Computed values

Calculations on SrAl2O4 (strontium aluminum oxide) (Pnma, no. 62) with r²SCAN shifted to the HSE06 gap yield a photon energy at which the direct absorption coefficient reaches 1 μm⁻¹ of 6.84 eV, a theoretical absorption edge offset above E_g of 0.59 eV, a photon energy at which the direct absorption coefficient reaches 10 μm⁻¹ of 7.65 eV, an optical absorption coefficient for vertical transitions at a wavelength of 589 nm of 0.00 per μm and an ideal solar cell efficiency for a 0.5 μm thick absorber with direct absorption only of 0.0 %.
With r²SCAN shifted to the HSE06 gap, we obtain for Na5Y4Si4O16F (I-4, no. 82) a photon energy at which the direct absorption coefficient reaches 1 μm⁻¹ of 7.04 eV, a theoretical absorption edge offset above E_g of 0.35 eV, a photon energy at which the direct absorption coefficient reaches 10 μm⁻¹ of 7.64 eV, an optical absorption coefficient for vertical transitions at a wavelength of 589 nm of 0.00 per μm and an ideal solar cell efficiency for a 0.5 μm thick absorber with direct absorption only of 0.0 %.
With r²SCAN shifted to the HSE06 gap, we obtain for Rb2Na3ReO6 (rubidium sodium rhenium oxide) (C2/m, no. 12) a photon energy at which the direct absorption coefficient reaches 1 μm⁻¹ of 3.84 eV, a theoretical absorption edge offset above E_g of 0.28 eV, a photon energy at which the direct absorption coefficient reaches 10 μm⁻¹ of 4.20 eV, an optical absorption coefficient for vertical transitions at a wavelength of 589 nm of 0.00 per μm and an ideal solar cell efficiency for a 0.5 μm thick absorber with direct absorption only of 0.3 %.
Calculations on C5H8Cl3MnNO (P21/c, no. 14) with r²SCAN+rVV10 shifted to the HSE06 gap yield a photon energy at which the direct absorption coefficient reaches 1 μm⁻¹ of 3.21 eV, a theoretical absorption edge offset above E_g of 0.00 eV, a photon energy at which the direct absorption coefficient reaches 10 μm⁻¹ of 5.71 eV, an optical absorption coefficient for vertical transitions at a wavelength of 589 nm of 0.00 per μm and an ideal solar cell efficiency for a 0.5 μm thick absorber with direct absorption only of 2.2 %.
With r²SCAN shifted to the HSE06 gap, we obtain for KMoO2(PO4) (Fddd, no. 70) a photon energy at which the direct absorption coefficient reaches 1 μm⁻¹ of 4.55 eV, a theoretical absorption edge offset above E_g of 0.17 eV, a photon energy at which the direct absorption coefficient reaches 10 μm⁻¹ of 5.04 eV, an optical absorption coefficient for vertical transitions at a wavelength of 589 nm of 0.00 per μm and an ideal solar cell efficiency for a 0.5 μm thick absorber with direct absorption only of 0.0 %.
Calculations on RbBi3O4Cl2 (Amm2, no. 38) with r²SCAN shifted to the HSE06 gap yield a photon energy at which the direct absorption coefficient reaches 1 μm⁻¹ of 3.82 eV, a theoretical absorption edge offset above E_g of 0.26 eV, a photon energy at which the direct absorption coefficient reaches 10 μm⁻¹ of 4.60 eV, an optical absorption coefficient for vertical transitions at a wavelength of 589 nm of 0.00 per μm and an ideal solar cell efficiency for a 0.5 μm thick absorber with direct absorption only of 0.3 %.
Calculations on Na2Sn2Ge2O7 (P-3) with r²SCAN shifted to the HSE06 gap yield a photon energy at which the direct absorption coefficient reaches 1 μm⁻¹ of 3.80 eV, a theoretical absorption edge offset above E_g of 1.05 eV, a photon energy at which the direct absorption coefficient reaches 10 μm⁻¹ of 3.84 eV, an optical absorption coefficient for vertical transitions at a wavelength of 589 nm of 0.00 per μm and an ideal solar cell efficiency for a 0.5 μm thick absorber with direct absorption only of 0.2 %.
With r²SCAN+rVV10 shifted to the HSE06 gap, we obtain for NaInSn2Br6 (P1) a photon energy at which the direct absorption coefficient reaches 1 μm⁻¹ of 3.28 eV, a theoretical absorption edge offset above E_g of 0.13 eV, a photon energy at which the direct absorption coefficient reaches 10 μm⁻¹ of 3.58 eV, an optical absorption coefficient for vertical transitions at a wavelength of 589 nm of 0.00 per μm and an ideal solar cell efficiency for a 0.5 μm thick absorber with direct absorption only of 2.3 %.
With r²SCAN shifted to the HSE06 gap, we obtain for Zn2GeF6 (P-31m, no. 162) a photon energy at which the direct absorption coefficient reaches 1 μm⁻¹ of 5.35 eV, a theoretical absorption edge offset above E_g of 0.44 eV, a photon energy at which the direct absorption coefficient reaches 10 μm⁻¹ of 5.72 eV, an optical absorption coefficient for vertical transitions at a wavelength of 589 nm of 0.00 per μm and an ideal solar cell efficiency for a 0.5 μm thick absorber with direct absorption only of 0.0 %.
Calculations on C6H9Br2IN2 (P-1, no. 2) with r²SCAN+rVV10 shifted to the HSE06 gap yield a photon energy at which the direct absorption coefficient reaches 1 μm⁻¹ of 3.12 eV, a theoretical absorption edge offset above E_g of 0.11 eV, a photon energy at which the direct absorption coefficient reaches 10 μm⁻¹ of 3.33 eV, an optical absorption coefficient for vertical transitions at a wavelength of 589 nm of 0.00 per μm and an ideal solar cell efficiency for a 0.5 μm thick absorber with direct absorption only of 3.2 %.
With r²SCAN+U shifted to the HSE06 gap, we obtain for KCrO2 (P63/mmc) a photon energy at which the direct absorption coefficient reaches 1 μm⁻¹ of 5.08 eV, a theoretical absorption edge offset above E_g of 0.21 eV, a photon energy at which the direct absorption coefficient reaches 10 μm⁻¹ of 5.28 eV, an optical absorption coefficient for vertical transitions at a wavelength of 589 nm of 0.00 per μm and an ideal solar cell efficiency for a 0.5 μm thick absorber with direct absorption only of 0.0 %.
Calculations on Ce3CdAlS7 (cerium cadmium aluminum sulfide) (P63, no. 173) with r²SCAN shifted to the HSE06 gap yield a photon energy at which the direct absorption coefficient reaches 1 μm⁻¹ of 3.41 eV, a theoretical absorption edge offset above E_g of 0.18 eV, a photon energy at which the direct absorption coefficient reaches 10 μm⁻¹ of 4.87 eV, an optical absorption coefficient for vertical transitions at a wavelength of 589 nm of 0.00 per μm and an ideal solar cell efficiency for a 0.5 μm thick absorber with direct absorption only of 1.1 %.
Calculations on Rb2Li2US4 (rubidium lithium uranium sulfide) (C2/m, no. 12) with r²SCAN+rVV10 shifted to the HSE06 gap yield a photon energy at which the direct absorption coefficient reaches 1 μm⁻¹ of 2.89 eV, a theoretical absorption edge offset above E_g of 0.02 eV, a photon energy at which the direct absorption coefficient reaches 10 μm⁻¹ of 3.73 eV, an optical absorption coefficient for vertical transitions at a wavelength of 589 nm of 0.00 per μm and an ideal solar cell efficiency for a 0.5 μm thick absorber with direct absorption only of 4.6 %.
With r²SCAN shifted to the HSE06 gap, we obtain for LaP5O14 (P21/c, no. 14) a photon energy at which the direct absorption coefficient reaches 1 μm⁻¹ of 7.61 eV, a theoretical absorption edge offset above E_g of 0.04 eV, a photon energy at which the direct absorption coefficient reaches 10 μm⁻¹ of 7.92 eV, an optical absorption coefficient for vertical transitions at a wavelength of 589 nm of 0.00 per μm and an ideal solar cell efficiency for a 0.5 μm thick absorber with direct absorption only of 0.0 %.
Calculations on TlPb2Br5 (I4/mcm) with r²SCAN shifted to the HSE06 gap + SOC yield a photon energy at which the direct absorption coefficient reaches 1 μm⁻¹ of 3.19 eV, a theoretical absorption edge offset above E_g of 0.08 eV, a photon energy at which the direct absorption coefficient reaches 10 μm⁻¹ of 3.32 eV, an optical absorption coefficient for vertical transitions at a wavelength of 589 nm of 0.00 per μm and an ideal solar cell efficiency for a 0.5 μm thick absorber with direct absorption only of 2.8 %.
With r²SCAN shifted to the HSE06 gap, we obtain for TlCeO(PO4) (C2/c, no. 15) a photon energy at which the direct absorption coefficient reaches 1 μm⁻¹ of 3.16 eV, a theoretical absorption edge offset above E_g of 0.16 eV, a photon energy at which the direct absorption coefficient reaches 10 μm⁻¹ of 3.36 eV, an optical absorption coefficient for vertical transitions at a wavelength of 589 nm of 0.00 per μm and an ideal solar cell efficiency for a 0.5 μm thick absorber with direct absorption only of 3.0 %.
Calculations on C10H10Br2O6 (Cc, no. 9) with r²SCAN+rVV10 shifted to the HSE06 gap yield a photon energy at which the direct absorption coefficient reaches 1 μm⁻¹ of 3.71 eV, a theoretical absorption edge offset above E_g of 0.01 eV, a photon energy at which the direct absorption coefficient reaches 10 μm⁻¹ of 3.71 eV, an optical absorption coefficient for vertical transitions at a wavelength of 589 nm of 0.00 per μm and an ideal solar cell efficiency for a 0.5 μm thick absorber with direct absorption only of 0.5 %.
Calculations on Sr3SnCl8 (strontium tin chloride) (I4/mmm, no. 139) with r²SCAN+rVV10 shifted to the HSE06 gap yield a photon energy at which the direct absorption coefficient reaches 1 μm⁻¹ of 5.06 eV, a theoretical absorption edge offset above E_g of 0.40 eV, a photon energy at which the direct absorption coefficient reaches 10 μm⁻¹ of 5.06 eV, an optical absorption coefficient for vertical transitions at a wavelength of 589 nm of 0.00 per μm and an ideal solar cell efficiency for a 0.5 μm thick absorber with direct absorption only of 0.0 %.
Calculations on NaZnPO4 (P21/c, no. 14) with r²SCAN shifted to the HSE06 gap yield a photon energy at which the direct absorption coefficient reaches 1 μm⁻¹ of 6.63 eV, a theoretical absorption edge offset above E_g of 0.76 eV, a photon energy at which the direct absorption coefficient reaches 10 μm⁻¹ of 7.47 eV, an optical absorption coefficient for vertical transitions at a wavelength of 589 nm of 0.00 per μm and an ideal solar cell efficiency for a 0.5 μm thick absorber with direct absorption only of 0.0 %.
Calculations on Rb5AuCl4 (rubidium gold chloride) (I4/mmm, no. 139) with r²SCAN+rVV10 shifted to the HSE06 gap yield a photon energy at which the direct absorption coefficient reaches 1 μm⁻¹ of 3.36 eV, a theoretical absorption edge offset above E_g of 0.00 eV, a photon energy at which the direct absorption coefficient reaches 10 μm⁻¹ of 4.48 eV, an optical absorption coefficient for vertical transitions at a wavelength of 589 nm of 0.00 per μm and an ideal solar cell efficiency for a 0.5 μm thick absorber with direct absorption only of 2.0 %.
With r²SCAN+rVV10 shifted to the HSE06 gap, we obtain for C16H10I2O2 (C2/c, no. 15) a photon energy at which the direct absorption coefficient reaches 1 μm⁻¹ of 3.39 eV, a theoretical absorption edge offset above E_g of 0.22 eV, a photon energy at which the direct absorption coefficient reaches 10 μm⁻¹ of 3.89 eV, an optical absorption coefficient for vertical transitions at a wavelength of 589 nm of 0.00 per μm and an ideal solar cell efficiency for a 0.5 μm thick absorber with direct absorption only of 2.0 %.
With r²SCAN+rVV10 shifted to the HSE06 gap, we obtain for C32H32CuN2O10 (P-1, no. 2) a photon energy at which the direct absorption coefficient reaches 1 μm⁻¹ of 3.82 eV, a theoretical absorption edge offset above E_g of 0.82 eV, a photon energy at which the direct absorption coefficient reaches 10 μm⁻¹ of 4.04 eV, an optical absorption coefficient for vertical transitions at a wavelength of 589 nm of 0.00 per μm and an ideal solar cell efficiency for a 0.5 μm thick absorber with direct absorption only of 0.5 %.
Calculations on C10H12Co2N2O10 (P21/c, no. 14) with r²SCAN+rVV10 shifted to the HSE06 gap yield a photon energy at which the direct absorption coefficient reaches 1 μm⁻¹ of 3.52 eV, a theoretical absorption edge offset above E_g of 0.03 eV, a photon energy at which the direct absorption coefficient reaches 10 μm⁻¹ of 3.62 eV, an optical absorption coefficient for vertical transitions at a wavelength of 589 nm of 0.00 per μm and an ideal solar cell efficiency for a 0.5 μm thick absorber with direct absorption only of 1.1 %.
With r²SCAN shifted to the HSE06 gap, we obtain for La6CoSn2S14 (lanthanum cobalt tin sulfide) (P3, no. 143) a photon energy at which the direct absorption coefficient reaches 1 μm⁻¹ of 3.46 eV, a theoretical absorption edge offset above E_g of 0.43 eV, a photon energy at which the direct absorption coefficient reaches 10 μm⁻¹ of 4.34 eV, an optical absorption coefficient for vertical transitions at a wavelength of 589 nm of 0.00 per μm and an ideal solar cell efficiency for a 0.5 μm thick absorber with direct absorption only of 1.8 %.